Calculated properties

formula; symmetry; theory; remark; result
alpha-AlF3; -; r²SCAN; -; "volume of the conventional unit cell (hexagonal axes) 257.5 Å³; number of formula units Z 6; volume per atom 10.73 Å³"
Tl2HgO2; C2/m; r²SCAN+rVV10; -; "volume of the conventional unit cell 209.5 Å³; number of formula units Z 2"
thallium scandium protactinium telluride (Tl4Sc3PaTe8); R-3m, no. 166; r²SCAN+rVV10; -; "volume of the conventional unit cell (hexagonal axes) 1540 Å³; number of atoms in the cell 48"
rock-salt ZrN; Fm-3m; PET-OMAD-S (machine-learned potential); -; volume of the conventional unit cell (8 atoms) 94.23 Å³
C6H14Fe2N4O4S2; P-1, no. 2; r²SCAN+D3(BJ); -; "volume of the conventional unit cell 338.7 Å³; number of formula units Z 1"
NbNi2 intermetallic; Fd-3m, no. 227; PET-OMat-S (machine-learned potential); -; volume of the conventional unit cell (24 atoms) 312.0 Å³
barium palladium oxide (BaPdO2); P4/mmm, no. 123; PBE; doubtful; "volume of the conventional unit cell 65.93 Å³; number of atoms in the cell 4"
Ag3BiS2Te2; C2; HSE06; -; "volume of the conventional unit cell 467.8 Å³; number of formula units Z 2"
MgZn2O3; Imm2; PBE; -; "volume of the conventional unit cell 147.3 Å³; number of atoms in the cell 12"
cesium neodymium rhenium nitride (Cs2NdReN4); Pmn2_1, no. 31; r²SCAN; -; "volume of the conventional unit cell 716.2 Å³; number of atoms in the cell 32"
cadmium mercury sulfide (CdHgS2); P-4m2, no. 115; PBEsol; -; volume of the conventional unit cell (4 atoms) 100.6 Å³
barium copper silver germanide (Ba2CuAgGe6); Amm2, no. 38; MACE-MPA-0 (machine-learned potential); -; "volume of the conventional unit cell 458.7 Å³; number of atoms in the cell 20"